{"compound": "Sb8Te3", "space_group": "R-3m", "method": "r2SCAN+rVV10", "magnetic moment [μB/formula unit]": 0.00}
{"compound": "Nd2TeS2", "space_group": "P-3m1, #164", "method": "HSE06+D3", "remark": "4f moments left out", "magnetic moment [μB/formula unit]": 0.00}
{"compound": "AuSbS", "space_group": "Pca2_1, #29", "method": "r2SCAN+D4", "magnetic moment [μB/formula unit]": 0.00}
{"compound": "KTiF2Cl2", "space_group": "P4/mmm, #123", "method": "PBEsol+U", "remark": "another spin order may be lower", "magnetic moment [μB/formula unit]": 1.00}
{"compound": "LaEu2P2", "space_group": "P-3m1, #164", "method": "DFT-r2SCAN", "magnetic moment [μB/formula unit]": 15.0}
{"compound": "Cs2Hg3PbBi4", "space_group": "P-4m2, #115", "method": "DFT-r2SCAN", "magnetic moment [μB/formula unit]": 0.00}
{"compound": "Fe2CoNi", "space_group": "Pmmm, #47", "method": "DFT-r2SCAN", "magnetic moment [μB/formula unit]": 8.69}
{"compound": "CoNiBe2", "space_group": "P4/mmm", "method": "DFT-r2SCAN", "magnetic moment [μB/formula unit]": 0.00}
{"compound": "Zr2CrIr", "space_group": "Cmmm, #65", "method": "BLYP", "remark": "another spin order may be lower", "magnetic moment [μB/formula unit]": 0.90}
{"compound": "CsGaSe2-mC16", "method": "HSEsol", "magnetic moment [μB/formula unit]": 0.00}
{"compound": "Nb7Al9", "space_group": "P4/mmm", "method": "DFT-r2SCAN", "magnetic moment [μB/formula unit]": 0.00}
{"compound": "L21 Pd2HfIn", "method": "vdW-DF-cx", "magnetic moment [μB/formula unit]": 0.00}
{"compound": "Li3FeN2", "space_group": "Ibam", "method": "DFT-HSE06", "magnetic moment [μB/formula unit]": 0.00}
{"compound": "CrGa3", "space_group": "I4/mmm, #139", "method": "r2SCAN+rVV10", "remark": "not the ground state", "magnetic moment [μB/formula unit]": 2.61}
{"compound": "Hf6Zr2C", "space_group": "R-3m", "method": "DFT-r2SCAN", "magnetic moment [μB/formula unit]": 0.00}
{"compound": "Ca3Y", "space_group": "P4/nmm", "method": "DFT-r2SCAN", "magnetic moment [μB/formula unit]": 0.51}
{"compound": "AcI3", "space_group": "P6_3/mmc, #194", "method": "r2SCAN+rVV10", "magnetic moment [μB/formula unit]": 0.00}
{"compound": "K4CeBi3S8", "space_group": "R-3m, #166", "method": "r2SCAN+rVV10", "magnetic moment [μB/formula unit]": 1.00}
{"compound": "kyawthuite (BiSbO4)", "method": "HSE06+D3", "magnetic moment [μB/formula unit]": 0.00}
{"compound": "TiV2O4", "space_group": "Fmm2, #42", "method": "r2SCAN+U", "magnetic moment [μB/formula unit]": 0.00}
{"compound": "Bi2RuFeO6", "space_group": "R3", "method": "HSE03", "remark": "doubtful; another spin order may be lower", "magnetic moment [μB/formula unit]": 4.0}
{"compound": "Fe3PtN", "space_group": "Pm-3m", "method": "DFT-PBEsol", "magnetic moment [μB/formula unit]": 7.84}
{"compound": "Gd3InN", "space_group": "Pm-3m, #221", "method": "DFT-PBE", "magnetic moment [μB/formula unit]": 21.40}
{"compound": "BaLa2Rh", "space_group": "R-3m, #166", "method": "DFT-r2SCAN", "magnetic moment [μB/formula unit]": 0.00}
{"compound": "Fe3NiSi2", "space_group": "Amm2", "method": "DFT-PBE", "remark": "another spin order may be lower", "magnetic moment [μB/formula unit]": 5.00}
{"compound": "Cu2MnI4", "space_group": "I-42m, #121", "method": "HSEsol", "magnetic moment [μB/formula unit]": 0.00}
{"compound": "LuSc7RuPd5CuAu", "space_group": "P4/nmm, #129", "method": "DFT-r2SCAN", "magnetic moment [μB/formula unit]": 0.00}
{"compound": "V2Mo5Cr", "space_group": "Pbam, #55", "method": "DFT-r2SCAN", "magnetic moment [μB/formula unit]": 0.00}
{"compound": "FeAl(BO3)2", "space_group": "C2, #5", "method": "r2SCAN+U", "magnetic moment [μB/formula unit]": 0.00}
{"compound": "Th2O2Te", "space_group": "I4/mmm, #139", "method": "DFT-r2SCAN", "magnetic moment [μB/formula unit]": 0.32}
{"compound": "BaFe2Se4", "space_group": "Cccm, #66", "method": "DFT-r2SCAN", "magnetic moment [μB/formula unit]": 0.00}
{"compound": "NbMn4Pb", "space_group": "F-43m, #216", "method": "MS-B86bl", "remark": "another spin order may be lower", "magnetic moment [μB/formula unit]": 5.71}